DFT results

1. monoclinic gallia, Ca_Ga-N_O associate: r2SCAN Eb ((Ca_Ga–N_O)^{•••} formed from Ca_Ga′ + N_O^{••••}, > 0 is attractive) 1.59 eV, Eb ((Ca_Ga–N_O)′ formed from Ca_Ga′ + N_O^{×}, > 0 is attractive) -0.52 eV, Eb ((Ca_Ga–N_O)′′ formed from Ca_Ga′ + N_O′, > 0 is attractive) -0.96 eV
2. ordered Hf0.5Zr0.5O2 in Pc, V_Hf-H_i associate, ordered alloy: r2SCAN (remark: v_Hf–H_i(-5) may not be converged; v_Hf can rearrange into a lower defect) Eb ((V_Hf–H_i)′′′′′ formed from V_Hf′′′′ + H_i′, > 0 is attractive) 0.18 eV
3. baddeleyite (zirconium oxide), Ga_Zr-Y_Zr associate: HSE06 Eb (EF = Ev + Eg/2, > 0 is attractive) 0.03 eV, Eb (n-type limit, EF = Ec, > 0 is attractive) 0.03 eV
4. hexagonal germanium oxide, V_Ge-V_O associate: HSE06 (remark: the host may rearrange around v_Ge–v_O(0); v_Ge–v_O(0) may not be converged; v_Ge–v_O can rearrange into a lower defect; v_Ge can rearrange into a lower defect) Eb (EF = Ev + Eg/2, > 0 is attractive) 3.80 eV, Eb (neutral defects, > 0 is attractive) 3.80 eV